Computed values

| formula | space group | system | functional | remark | result | observed |
|---|---|---|---|---|---|---|
| GaOF | Pmmn | - | r2SCAN+rVV10 | - | electric field gradient V_zz at Ga -5.27 ×10²¹ V/m²; electric field gradient asymmetry η at the gallium nucleus 0.90; absolute value of eQV_zz/h at the gallium nucleus 21.8 MHz; position of the highest-frequency peak in the gallium NQR spectrum 12.3 MHz; electric field gradient V_zz at O 4.34 ×10²¹ V/m²; electric field gradient asymmetry η at the oxygen nucleus 0.16 | - |
| P4/nmm BaHfN2(001) on P-4m2 InGaAs2(001) [zincblende (100)] | - | - | r2SCAN+rVV10 | - | ideal work of separation 1.31 J m-2; shortest film–substrate distance 1.94 Å; dipole-induced potential shift at the interface -3.11 eV | - |
| monoclinic Cd2Si2Sb3P | C2 | (101) surface plane | r²SCAN | - | surface energy 0.5 J m-2 | - |
| PtGeNiSi3 | Pm | on the lattice of PtPdNiSi3 | r²SCAN | - | mean nearest-neighbour distance 2.293 Å; avg. 1NN shell distance (Ge site) 2.658 Å | - |
| Sc4SbTe3 | Cmmm | - | r2SCAN+rVV10 | - | avg. Bader charge (Sc) 1.53 e; avg. Bader charge (Sb) -1.79 e; avg. Bader charge (Te) -1.45 e | - |
| cubic In7GeIrO8 | F-43m | (110) surface plane, half a plane of In4O2 termination above O, from the bulk band edges | r²SCAN | - | surface electron affinity χ 4.1 eV | - |
| tetragonal Mo2Pt9Zn | P4/mmm | - | r²SCAN | - | per-atom electron population of the occupied Mo(4d) states 5.1; band center ε_4d − E_F of occupied Mo states -3.49 eV; per-atom electron population of the occupied Pt(5d) states 8.9; band center ε_5d − E_F of occupied Pt states -3.90 eV; per-atom electron population of the occupied Zn(3d) states 10; band center ε_3d − E_F of occupied Zn states -7.39 eV | - |
| tetragonal MnPt15Zn4 | P4/mmm | - | r²SCAN | - | volume 15 Å³/atom | - |
| monoclinic BaBiAlS4 | P21/m | - | r2SCAN + spin-orbit coupling | - | Seebeck coefficient along the most conductive principal axis at 900 K without doping 619 μV/K; undoped Seebeck coefficient along the second-best conducting direction at 900 K 147 μV/K; intrinsic S at T = 900 K along the principal axis with the smallest σ -167 μV/K | - |
| TmTl(100)/YB4(001) | - | - | r2SCAN+rVV10 | - | ideal work of separation 6.11 J m-2; shortest film–substrate distance 2.54 Å; contact potential difference Φ(film) − Φ(substrate) -1.24 eV | - |
| Hf3NiCu2Al3 | P-62m | - | r²SCAN | - | interband ε_2 averaged over 800–2500 nm 39 | - |
| LiScOS | P21/c | - | r2SCAN shifted to the HSE06 gap | - | static refractive index n(0) 2.14; electronic part of the relative permittivity (ε_el) 4.59; refractive index at 589 nm 2.22; long-wavelength Δn 0.079; optical birefringence at 589 nm 0.089; ν_d 21 | - |
| trigonal TlMo6O17 | P-3m1 | (0001) surface plane, half a plane of Tl termination above O | r²SCAN | - | mean in-plane tensile surface stress 0.1 N/m | - |
| monoclinic Tl4OBrF | P21/m | - | r2SCAN+rVV10 | - | absolute value of eQV_zz/h at the bromine nucleus 49.1 MHz; position of the highest-frequency peak in the bromine NQR spectrum 24.6 MHz; electric field gradient V_zz at F 2.36 ×10²¹ V/m²; electric field gradient asymmetry η at the fluorine nucleus 0.22 | - |
| triclinic Ba13Bi11O36 | P-1 | - | r²SCAN | - | D(E_F) 0.13 per eV per atom | - |
| tetragonal Ca2Ni3AlAs4 | P-4m2 | - | r²SCAN | - | unscreened Drude plasma energy 3.30 eV; unscreened plasma energy (minimum over polarisation directions) 2.10 eV; energy of the lowest-lying plasmon 16.79 eV; solar absorptance α_s (opaque) 53 %; T_lum (film thickness 10 nm) 36 %; width of the hyperbolic region 0.00 eV | - |
| FePt3 on 3C-SiC(110) | - | - | r2SCAN with HSE06 band edges | this method failed its lab check | electron injection barrier 0.62 eV; hole injection barrier 1.60 eV | - |
| Ra3Sr3Se2O4 | P-1 | - | r²SCAN | - | lowest zone-center optical phonon frequency (negative if imaginary) 44.90 1/cm; ⟨ε_∞⟩ 4.093; long-wavelength refractive index n_∞ averaged over polarisation directions 2.023 | - |
| RbCd(SO4)2 | P-3 | - | r²SCAN | - | spontaneous magnetization 0.063 T; spin polarisation P(E_F) -100 % | - |
| monoclinic Tl3Pb2BiSe6 | C2/m | - | r2SCAN+rVV10 | - | avg. Bader charge (Tl) 0.60 e; avg. Bader charge (Pb) 0.93 e; avg. Bader charge (Bi) 1.11 e; avg. Bader charge (Se) -0.79 e | - |
| trigonal Ti8In2C3N3 | P-3m1 | - | r²SCAN | - | elastic stiffness C11 398 GPa; elastic stiffness C12 96.8 GPa; elastic stiffness C13 92.6 GPa; elastic stiffness C33 340 GPa; elastic stiffness C44 128 GPa; elastic stiffness C14 3.4 GPa | - |
| rock-salt LiCl | Fm-3m | - | AM05 | - | elastic stiffness coefficient c33 53.3 GPa; elastic stiffness coefficient c44 24.4 GPa; elastic stiffness coefficient c66 24.4 GPa | C44 = 24.95 GPa (B1, single crystal, 298 K, adiabatic) |
| orthorhombic CrRh5 | Cmmm | - | r²SCAN | - | volume 14 Å³/atom | - |
| R-3m PdCoO2(01-12) on Cmcm Sr2Ta2O7(010) | - | - | r2SCAN+rVV10 with HSE06 band edges | this method failed a lab check: a barrier's change between two metals on one substrate | electron injection barrier 0.05 eV; hole injection barrier 4.31 eV | - |